## AgOsOCl4 (P-1)
HSE06 results
calculated band gap: 0.00 eV

## Sc-Zr-Ru compound ScZr2Ru2 (Cmcm)
r2SCAN results
remark: metallic, and in good metals electrons carry most of the heat
bulk over shear modulus: 1.94
longitudinal sound speed: 5.53 km/s
transverse sound speed: 3.05 km/s
mean sound speed: 3.40 km/s
Debye temperature: 385 K
minimum lattice thermal conductivity: 0.93 W/(m K)

## strontium niobium oxide SrNb4O6 (P4/mmm)
r2SCAN results
field gradient Vzz (Sr): 0.10 ×10²¹ V/m²
field gradient's asymmetry (Sr): 0.00
quadrupole coupling size (Sr): 0.737 MHz
highest NQR line (Sr): 0.123 MHz

## Cu3Au-type Pt3Zn, (111) face, Pt3Zn termination above Pt3Zn
r2SCAN results
outer atoms move out from slab middle (Pt): -0.04 Å
outer atoms move out from slab middle (Zn): -0.01 Å

## BaAs2S4 (P21/c)
r2SCAN+rVV10 results
energy above hull: 0.0 meV/atom
cohesive energy: 3.85 eV/atom
density: 3.97 g/cm³

## orthorhombic perovskite strontium zirconium oxide (Pnma), at 600 K
r2SCAN results
frequency below which heat is carried (50%): 72 cm-1
frequency below which heat is carried (90%): 330 cm-1

## C10H7F2N3O (P-1)
r2SCAN+rVV10 results
calculated least direct gap: 3.48 eV

## Sn3PS4F3 (R3)
r2SCAN results
elastic constant (C15): 0.1 GPa

## Ba2MgPd (R3m)
optB88-vdW results
formation energy: -0.40 eV per atom

## a-Ge0.72Si0.15Bi0.13O1.935
r2SCAN+rVV10 results
remark: a learned potential made the glass; the cells have voids; this method failed its lab check; its conductivities tend to be low
Allen-Feldman thermal conductivity (600 K): 0.553 W/(m K)

## Ca2BiInO6 (P21/c), at 300 K
r2SCAN results
median free path (heat carriers): 29 nm
median speed (heat carriers): 3.0 km/s
median lifetime (heat carriers): 7.6 ps

## zirconium iridium germanide Zr4Ir7Ge6 (Im-3m)
r2SCAN results
elastic constant (C11): 338 GPa
elastic constant (C12): 152 GPa
elastic constant (C44): 116 GPa

## fluorite-type calcium fluoride, Mo diffusing interstitially, q=+2
HSE06 results
remark: r2SCAN's barrier changed by -0.50 eV from the smaller supercell to the larger, so it may not be converged in the cell's size; The program warned of excitonic_instability at the lowest form or on the highest hop, so an electronic state may not be the lowest; At the highest saddle the closed shell isn't the lowest electronic state; If the spin changes on the way, to 2 unpaired electrons, the barrier in r2SCAN in the smaller cell could be as low as 3.77 eV; If the spin changes on the way, to 4 unpaired electrons, the barrier in r2SCAN could be as low as 2.74 eV; If the spin changes on the way, to 4 unpaired electrons, the barrier in HSE06 could be as low as 2.74 eV
migration barrier (in all three dimensions): 4.02 eV

## scandium nickel aluminum nitride ScNiAlN (P4/nmm)
r2SCAN results
formation energy: -1.06 eV per atom

## In2GeS (I-42d)
HSE06 results
calculated band gap: 0.68 eV

## strontium orthogermanate (Sr2GeO4) (Pna2_1)
r2SCAN results
static dielectric constant: 12.6